Calculated properties

Task: estimate the r²SCAN with HSE06 band edges result for a N-on-O substitution in Sr2GaNbO6 in I4/m (site 4e at 0 0 0.25).
Answer: (3+/2+) level relative to the valence band maximum 0.77 eV, (3+/2+) level's depth below the conduction band minimum 4.19 eV, (2+/0) level relative to the valence band maximum 1.52 eV, (2+/0) level's depth below the conduction band minimum 3.43 eV, (0/-) level relative to the valence band maximum 1.61 eV and (0/-) level's depth below the conduction band minimum 3.34 eV

Task: estimate the HSE06 result for Ti2Os in P-3m1.
Answer: bulk modulus B 216 GPa

Task: estimate the r²SCAN result for Nb3Co2Cu in P-3m1 (+1% uniaxial strain along [11-20]).
Answer: minimum optical phonon frequency ω_min at the Γ point (imaginary modes negative) 110.7 cm-1

Q: What does r²SCAN+U give for Ba7Fe(BO3)6 in R-3?
A: The rms vibrational amplitude of barium in the c direction at 298 K is 0.101 Å, the u_rms,⊥c(Ba, 298 K) is 0.104 Å, the rms vibrational amplitude of iron in the c direction at 298 K is 0.080 Å, the u_rms,⊥c(Fe, 298 K) is 0.084 Å, the rms vibrational amplitude of boron in the c direction at 298 K is 0.088 Å and the u_rms,⊥c(B, 298 K) is 0.094 Å.